Simulation summary

* MgSrGe [Pnma]: HSE06+SOC Seebeck tensor component Saa at 300 K without doping 329 μV K⁻¹, Seebeck tensor component Saa at 600 K without doping 119 μV K⁻¹, Seebeck tensor component Saa at 900 K without doping 49 μV K⁻¹, Seebeck tensor component Sbb at 300 K without doping -554 μV K⁻¹, Seebeck tensor component Sbb at 600 K without doping -295 μV K⁻¹, Seebeck tensor component Sbb at 900 K without doping -189 μV K⁻¹
* ZnWN2 [P63mc]: r2SCAN+SOC (remark: The undoped crystal's own electrons and holes change the coefficient by 10 μV/K or more up to 10¹⁹ per cm³ at 300 K, up to 10²⁰ at 600 K and up to 10²⁰ at 900 K, and the second set's often at heavier doping and lower temperature too. Those values, of which some even have their sign reversed, hang on the overlap, and on giving electrons and holes the same relaxation time. r2SCAN can close a real gap. HSE06 gives these bands a gap of 0.35 eV) Seebeck coefficient at zero doping and T = 300 K -62 μV K⁻¹, Seebeck coefficient at zero doping and T = 600 K -80 μV K⁻¹, Seebeck coefficient at zero doping and T = 900 K -80 μV K⁻¹
* Sr2Pt3O8 [C2/m]: r2SCAN+SOC (remark: The undoped crystal's own electrons and holes change the coefficient by 10 μV/K or more up to 10¹⁸ per cm³ at 900 K, and the second set's often at heavier doping and lower temperature too. Those values hang on the gap, and on giving electrons and holes the same relaxation time. r2SCAN usually makes a gap too narrow. HSE06 gives these bands a gap of 2.90 eV) undoped thermopower at 900 K with ∇T along the direction of best electrical conduction -513 μV K⁻¹, intrinsic thermopower along the second most conductive direction at 900 K 50 μV K⁻¹, Seebeck coefficient S of the undoped material at 900 K along the principal axis of lowest conductivity -55 μV K⁻¹
* CdCu2SiTeSe3 [Cm]: r2SCAN+SOC (remark: The undoped crystal's own electrons and holes change the coefficient by 10 μV/K or more up to 10¹⁸ per cm³ at 600 K and up to 10¹⁹ at 900 K, and the second set's often at heavier doping and lower temperature too. Those values, of which some even have their sign reversed, hang on the gap, and on giving electrons and holes the same relaxation time. r2SCAN usually makes a gap too narrow. HSE06 gives these bands a gap of 1.28 eV) undoped thermopower at 600 K with ∇T along the direction of best electrical conduction -310 μV K⁻¹, undoped thermopower at 900 K with ∇T along the direction of best electrical conduction -217 μV K⁻¹, intrinsic thermopower along the second most conductive direction at 600 K -403 μV K⁻¹, intrinsic thermopower along the second most conductive direction at 900 K -281 μV K⁻¹, Seebeck coefficient S of the undoped material at 600 K along the principal axis of lowest conductivity -454 μV K⁻¹, Seebeck coefficient S of the undoped material at 900 K along the principal axis of lowest conductivity -297 μV K⁻¹
* RhSeF [P3m1]: HSE06+SOC Seebeck coefficient at zero doping and T = 900 K -69 μV K⁻¹
* InBiTe [Pnma]: HSE06+SOC Seebeck tensor component Saa at 300 K without doping -265 μV K⁻¹, Seebeck tensor component Saa at 600 K without doping -215 μV K⁻¹, Seebeck tensor component Saa at 900 K without doping -202 μV K⁻¹, Seebeck tensor component Sbb at 300 K without doping -266 μV K⁻¹, Seebeck tensor component Sbb at 600 K without doping -91 μV K⁻¹, Seebeck tensor component Sbb at 900 K without doping -55 μV K⁻¹
* SnBa3O [Imma]: r2SCAN+SOC (remark: The undoped crystal's own electrons and holes change the coefficient by 10 μV/K or more up to 10¹⁹ per cm³ at 300 K, up to 10²⁰ at 600 K and up to 10²⁰ at 900 K, and the second set's often at heavier doping and lower temperature too. Those values hang on the gap, and on giving electrons and holes the same relaxation time. r2SCAN can close a real gap) Seebeck coefficient along c at zero doping and T = 600 K 30 μV K⁻¹, Seebeck coefficient along c at zero doping and T = 900 K 30 μV K⁻¹
* Cu2P7 [C2/m]: r2SCAN+SOC (remark: The undoped crystal's own electrons and holes change the coefficient by 10 μV/K or more up to 10¹⁸ per cm³ at 900 K, and the second set's often at heavier doping and lower temperature too. Those values hang on the gap, and on giving electrons and holes the same relaxation time. r2SCAN usually makes a gap too narrow) Seebeck coefficient at zero doping and T = 600 K 96 μV K⁻¹
* Sb2AsS2 [C2/m]: HSE06+SOC Seebeck coefficient at zero doping and T = 300 K -180 μV K⁻¹, Seebeck coefficient at zero doping and T = 600 K -115 μV K⁻¹, Seebeck coefficient at zero doping and T = 900 K -105 μV K⁻¹
* InAuS [P2_1/c]: r2SCAN+SOC (remark: The undoped crystal's own electrons and holes change the coefficient by 10 μV/K or more up to 10¹⁸ per cm³ at 900 K, and the second set's often at heavier doping and lower temperature too. Those values hang on the gap, and on giving electrons and holes the same relaxation time. r2SCAN usually makes a gap too narrow. HSE06 gives these bands a gap of 1.37 eV) undoped thermopower at 600 K with ∇T along the direction of best electrical conduction 402 μV K⁻¹, undoped thermopower at 900 K with ∇T along the direction of best electrical conduction 168 μV K⁻¹, intrinsic thermopower along the second most conductive direction at 600 K 59 μV K⁻¹, intrinsic thermopower along the second most conductive direction at 900 K -110 μV K⁻¹, Seebeck coefficient S of the undoped material at 600 K along the principal axis of lowest conductivity -870 μV K⁻¹, Seebeck coefficient S of the undoped material at 900 K along the principal axis of lowest conductivity -602 μV K⁻¹
* K2PtC2 [P-3m1]: r2SCAN+SOC (remark: The undoped crystal's own electrons and holes change the coefficient by 10 μV/K or more up to 10¹⁸ per cm³ at 600 K and up to 10¹⁹ at 900 K, and the second set's often at heavier doping and lower temperature too. Those values hang on the gap, and on giving electrons and holes the same relaxation time. r2SCAN usually makes a gap too narrow. HSE06 gives these bands a gap of 1.32 eV) Seebeck tensor component Saa at 600 K without doping -749 μV K⁻¹, Seebeck tensor component Saa at 900 K without doping -540 μV K⁻¹, Seebeck coefficient along c at zero doping and T = 600 K 13 μV K⁻¹, Seebeck coefficient along c at zero doping and T = 900 K 25 μV K⁻¹
* BaCu2P4 [Fddd]: HSE06+SOC Seebeck coefficient along c at zero doping and T = 300 K 7 μV K⁻¹, Seebeck coefficient along c at zero doping and T = 600 K 6 μV K⁻¹, Seebeck coefficient along c at zero doping and T = 900 K -4 μV K⁻¹
* CuPt2S4 [P2/m]: r2SCAN+SOC (remark: The undoped crystal's own electrons and holes change the coefficient by 10 μV/K or more up to 10¹⁹ per cm³ at 600 K and up to 10²⁰ at 900 K, and the second set's often at heavier doping and lower temperature too. Those values, of which some even have their sign reversed, hang on the gap, and on giving electrons and holes the same relaxation time. r2SCAN usually makes a gap too narrow. HSE06 gives these bands a gap of 0.98 eV) undoped thermopower at 300 K with ∇T along the direction of best electrical conduction 6 μV K⁻¹, undoped thermopower at 600 K with ∇T along the direction of best electrical conduction 113 μV K⁻¹, undoped thermopower at 900 K with ∇T along the direction of best electrical conduction 127 μV K⁻¹, intrinsic thermopower along the second most conductive direction at 300 K -531 μV K⁻¹, intrinsic thermopower along the second most conductive direction at 600 K -362 μV K⁻¹, intrinsic thermopower along the second most conductive direction at 900 K -303 μV K⁻¹
* triclinic ruthenium tetraphosphide: HSE06+SOC undoped thermopower at 900 K with ∇T along the direction of best electrical conduction 370 μV K⁻¹, intrinsic thermopower along the second most conductive direction at 900 K -209 μV K⁻¹, Seebeck coefficient S of the undoped material at 900 K along the principal axis of lowest conductivity -453 μV K⁻¹
* Ag2SrGeS4 [I222]: HSE06+SOC Seebeck coefficient at zero doping and T = 900 K -189 μV K⁻¹
* Bi2BaSe4 [Cmcm]: HSE06+SOC Seebeck coefficient at zero doping and T = 300 K -336 μV K⁻¹, Seebeck coefficient at zero doping and T = 600 K -200 μV K⁻¹, Seebeck coefficient at zero doping and T = 900 K -150 μV K⁻¹
* SnAgPr [P6_3mc]: HSE06 Seebeck coefficient at zero doping and T = 300 K -17 μV K⁻¹, Seebeck coefficient at zero doping and T = 600 K -25 μV K⁻¹, Seebeck coefficient at zero doping and T = 900 K -27 μV K⁻¹
* Hf3PN6 [Cmc2_1]: r2SCAN+SOC (remark: The undoped crystal's own electrons and holes change the coefficient by 10 μV/K or more up to 10²¹ per cm³ at 300 K, up to 10²¹ at 600 K and up to 10²¹ at 900 K, and the second set's often at heavier doping and lower temperature too. Those values, of which some even have their sign reversed, hang on the overlap, and on giving electrons and holes the same relaxation time. r2SCAN can close a real gap. HSE06 gives these bands no gap) Seebeck tensor component Saa at 300 K without doping 77 μV K⁻¹, Seebeck tensor component Saa at 600 K without doping 133 μV K⁻¹, Seebeck tensor component Saa at 900 K without doping 177 μV K⁻¹, Seebeck tensor component Sbb at 300 K without doping 45 μV K⁻¹, Seebeck tensor component Sbb at 600 K without doping 76 μV K⁻¹, Seebeck tensor component Sbb at 900 K without doping 112 μV K⁻¹
* HgAgSbSe2 [P2_1/m]: r2SCAN+SOC (remark: The undoped crystal's own electrons and holes change the coefficient by 10 μV/K or more up to 10¹⁸ per cm³ at 300 K, up to 10¹⁹ at 600 K and up to 10²⁰ at 900 K, and the second set's often at heavier doping and lower temperature too. Those values, of which some even have their sign reversed, hang on the gap, and on giving electrons and holes the same relaxation time. r2SCAN usually makes a gap too narrow. HSE06 gives these bands a gap of 0.33 eV) Seebeck coefficient at zero doping and T = 600 K -79 μV K⁻¹, Seebeck coefficient at zero doping and T = 900 K -73 μV K⁻¹
* Ca2MgBi2 [Cmc21]: r2SCAN+SOC (remark: The undoped crystal's own electrons and holes change the coefficient by 10 μV/K or more up to 10¹⁸ per cm³ at 300 K, up to 10¹⁹ at 600 K and up to 10¹⁹ at 900 K, and the second set's often at heavier doping and lower temperature too. Those values, of which some even have their sign reversed, hang on the gap, and on giving electrons and holes the same relaxation time. r2SCAN usually makes a gap too narrow. HSE06 gives these bands a gap of 0.20 eV) Seebeck coefficient at zero doping and T = 300 K 61 μV K⁻¹, Seebeck coefficient at zero doping and T = 600 K -2 μV K⁻¹, Seebeck coefficient at zero doping and T = 900 K -20 μV K⁻¹
* BaAsF [Cmcm]: r2SCAN+SOC (remark: The undoped crystal's own electrons and holes change the coefficient by 10 μV/K or more up to 10²⁰ per cm³ at 300 K, up to 10²¹ at 600 K and up to 10²¹ at 900 K, and the second set's often at heavier doping and lower temperature too. Those values, of which some even have their sign reversed, hang on the overlap, and on giving electrons and holes the same relaxation time. r2SCAN can close a real gap. HSE06 gives these bands no gap) Seebeck coefficient along c at zero doping and T = 300 K -2 μV K⁻¹, Seebeck coefficient along c at zero doping and T = 600 K 1 μV K⁻¹, Seebeck coefficient along c at zero doping and T = 900 K 2 μV K⁻¹
* Ga2CaBa2As4 [C2/m]: HSE06+SOC Seebeck coefficient at zero doping and T = 300 K -405 μV K⁻¹, Seebeck coefficient at zero doping and T = 600 K -212 μV K⁻¹, Seebeck coefficient at zero doping and T = 900 K -151 μV K⁻¹
* antiperovskite Sc3AlC [Pm-3m]: HSE06+SOC Seebeck coefficient at zero doping and T = 300 K -30 μV K⁻¹, Seebeck coefficient at zero doping and T = 600 K -34 μV K⁻¹, Seebeck coefficient at zero doping and T = 900 K -26 μV K⁻¹
* Sn2CdBeAs4 [I-4]: HSE06+SOC Seebeck coefficient at zero doping and T = 600 K -396 μV K⁻¹, Seebeck coefficient at zero doping and T = 900 K -234 μV K⁻¹
* Ir2NbScSb2 [Pmn2_1]: r2SCAN+SOC (remark: The undoped crystal's own electrons and holes change the coefficient by 10 μV/K or more up to 10¹⁸ per cm³ at 600 K and up to 10¹⁹ at 900 K, and the second set's often at heavier doping and lower temperature too. Those values, of which some even have their sign reversed, hang on the gap, and on giving electrons and holes the same relaxation time. HSE06 gives these bands a gap of 0.94 eV) Seebeck coefficient at zero doping and T = 300 K -29 μV K⁻¹, Seebeck coefficient at zero doping and T = 600 K -53 μV K⁻¹, Seebeck coefficient at zero doping and T = 900 K -63 μV K⁻¹
* BeCu2GeS4 [I-42m]: r2SCAN+SOC (remark: The undoped crystal's own electrons and holes change the coefficient by 10 μV/K or more up to 10¹⁸ per cm³ at 600 K and up to 10¹⁹ at 900 K, and the second set's often at heavier doping and lower temperature too. Those values, of which some even have their sign reversed, hang on the gap, and on giving electrons and holes the same relaxation time. r2SCAN usually makes a gap too narrow. HSE06 gives these bands a gap of 1.53 eV) Seebeck tensor component Saa at 600 K without doping -285 μV K⁻¹, Seebeck tensor component Saa at 900 K without doping -220 μV K⁻¹, Seebeck coefficient along c at zero doping and T = 600 K 260 μV K⁻¹, Seebeck coefficient along c at zero doping and T = 900 K 244 μV K⁻¹
* PbBa2 [Pnma]: r2SCAN+SOC (remark: The undoped crystal's own electrons and holes change the coefficient by 10 μV/K or more up to 10¹⁸ per cm³ at 300 K, up to 10¹⁹ at 600 K and up to 10²⁰ at 900 K, and the second set's often at heavier doping and lower temperature too. Those values, of which some even have their sign reversed, hang on the gap, and on giving electrons and holes the same relaxation time. r2SCAN usually makes a gap too narrow) Seebeck coefficient at zero doping and T = 300 K -43 μV K⁻¹, Seebeck coefficient at zero doping and T = 600 K -64 μV K⁻¹, Seebeck coefficient at zero doping and T = 900 K -93 μV K⁻¹
* OsSi2 [C2/m]: HSE06+SOC Seebeck coefficient S of the undoped material at 300 K along the principal axis of lowest conductivity -190 μV K⁻¹, Seebeck coefficient S of the undoped material at 600 K along the principal axis of lowest conductivity -153 μV K⁻¹, Seebeck coefficient S of the undoped material at 900 K along the principal axis of lowest conductivity -135 μV K⁻¹
* LaAsP4 [P2_1/m]: r2SCAN+SOC (remark: The undoped crystal's own electrons and holes change the coefficient by 10 μV/K or more up to 10¹⁸ per cm³ at 300 K, up to 10¹⁹ at 600 K and up to 10²⁰ at 900 K, and the second set's often at heavier doping and lower temperature too. Those values, of which some even have their sign reversed, hang on the gap, and on giving electrons and holes the same relaxation time. r2SCAN usually makes a gap too narrow. HSE06 gives these bands a gap of 0.63 eV) undoped thermopower at 600 K with ∇T along the direction of best electrical conduction -38 μV K⁻¹, undoped thermopower at 900 K with ∇T along the direction of best electrical conduction -46 μV K⁻¹, intrinsic thermopower along the second most conductive direction at 300 K -276 μV K⁻¹, intrinsic thermopower along the second most conductive direction at 600 K -138 μV K⁻¹, intrinsic thermopower along the second most conductive direction at 900 K -108 μV K⁻¹
* HgCdTeSe [R3m]: HSE06+SOC Seebeck tensor component Saa at 300 K without doping -72 μV K⁻¹, Seebeck tensor component Saa at 600 K without doping -48 μV K⁻¹, Seebeck tensor component Saa at 900 K without doping -40 μV K⁻¹, Seebeck coefficient along c at zero doping and T = 300 K -243 μV K⁻¹, Seebeck coefficient along c at zero doping and T = 600 K -195 μV K⁻¹, Seebeck coefficient along c at zero doping and T = 900 K -181 μV K⁻¹
* Sb2TeS2 [R3m]: r2SCAN+SOC (remark: The undoped crystal's own electrons and holes change the coefficient by 10 μV/K or more up to 10¹⁸ per cm³ at 600 K and up to 10¹⁹ at 900 K, and the second set's often at heavier doping and lower temperature too. Those values hang on the gap, and on giving electrons and holes the same relaxation time. r2SCAN usually makes a gap too narrow. HSE06 gives these bands a gap of 0.70 eV) Seebeck coefficient along c at zero doping and T = 300 K 503 μV K⁻¹, Seebeck coefficient along c at zero doping and T = 600 K 364 μV K⁻¹, Seebeck coefficient along c at zero doping and T = 900 K 313 μV K⁻¹
* AlCdCuTe3 [Cm]: r2SCAN+SOC (remark: The undoped crystal's own electrons and holes change the coefficient by 10 μV/K or more up to 10¹⁸ per cm³ at 900 K, and the second set's often at heavier doping and lower temperature too. Those values hang on the gap, and on giving electrons and holes the same relaxation time. r2SCAN usually makes a gap too narrow. HSE06 gives these bands a gap of 1.36 eV) undoped thermopower at 600 K with ∇T along the direction of best electrical conduction -203 μV K⁻¹, undoped thermopower at 900 K with ∇T along the direction of best electrical conduction -205 μV K⁻¹, intrinsic thermopower along the second most conductive direction at 600 K -489 μV K⁻¹, intrinsic thermopower along the second most conductive direction at 900 K -268 μV K⁻¹, Seebeck coefficient S of the undoped material at 600 K along the principal axis of lowest conductivity -753 μV K⁻¹, Seebeck coefficient S of the undoped material at 900 K along the principal axis of lowest conductivity -474 μV K⁻¹